DFT results

Within r²SCAN+rVV10, monoclinic SbTe2Se6 in C2/m is found to have a resistivity times mean free path along worst axis of 78.9 ×10⁻¹⁶ Ω m².
Within r2SCAN, LiNiN in Pmc21 is found to have a density of 3.46 g/cm³ and a cohesive energy of 3.79 eV/atom.
tetragonal SnGe2Si in I-42d (evaluated at temperature T = 300 K) was studied in r2SCAN, where its lattice thermal conductivity within one 100 nm grain (a) equals 9.4 W/(m K), its lattice thermal conductivity within one 100 nm grain (b) equals 9.4 W/(m K) and its lattice thermal conductivity within one 100 nm grain (c) equals 7.2 W/(m K).
Within r2SCAN, rhombohedral TlCr(PO4)2 in R-3 is found to have a mean field temperature of 204 K, a Curie Weiss temperature of 204 K and a magnon bandwidth of 145 meV.
Electrons in C2H5KN3O3PS2 in P-1 was studied in r²SCAN with spin–orbit coupling (remark: The electrons are so heavy that they may hop rather than move in bands, which the calculation assumes), where its Seebeck coefficient at 300 K (doping 1e+18 per cm³) equals -684 μV/K, its Seebeck coefficient at 300 K (doping 1e+19 per cm³) equals -485 μV/K, its Seebeck coefficient at 300 K (doping 1e+20 per cm³) equals -287 μV/K and its Seebeck coefficient at 300 K (doping 1e+21 per cm³) equals -93 μV/K.
The Pb_Se^{0} defect (next to 3 Ba, 2 Pb and 1 Sr) in monoclinic Ba2SrPbSe4 in P2/m (supercell size: 32 atoms) was studied in N12 (remark: doubtful), where its calculated widest gap near the Fermi level equals 0.927 eV.
The F 1s core level of orthorhombic SiNF in Pmn2_1 (reference: LiF, in space group 225) was studied in r2SCAN, where its binding energy shift equals 2.73 eV, its initial state part of the shift equals 3.28 eV and its screening part of the shift equals -0.55 eV.
monoclinic La2O(CN2)2 in C2/c was studied in r2SCAN, where its electron mass (at 16° from the normal to the ab plane) equals 1.1 m_e, its electron mass (at 16° from a) equals 1.6 m_e and its electron mass (along b) equals 3.6 m_e.
Within SOGGA, a (100) film of Nb4SiBi2 (about 10 Å thick (on the ordered crystal's own axes)) is found to have a density of states within about 0.2 eV of the Fermi level of 0.752 states/eV per atom.
Within HSE12s, trigonal BaPbAu2As2 in P-3m1 (fixed BaCaAu2As2 cell) is found to have a calculated band gap of 0.0 eV.
Within r²SCAN with HSE06 band edges, the O_F defect in orthorhombic Rb2MoO2F4 in Ama2 (Wyckoff site 4b, x = 0.25, y = 0.02, z = 0.46, growth conditions minimizing the defect formation energy) (remark: further charges may be stable) is found to have a formation energy with Fermi level at valence band top (charge 0) of 1.68 eV and a formation energy with Fermi level at valence band top (charge -1) of 3.94 eV.
Within HSE06, tetragonal YPt2B2C in I4/mmm (uniaxial strain ∥ [001]: +2%) is found to have a density of states within about 0.2 eV of the Fermi level of 0.302 states/eV per atom, an energy relative to the unstrained cell of 5.599 meV/atom and a uniaxial stress, positive in tension of 6.817 GPa.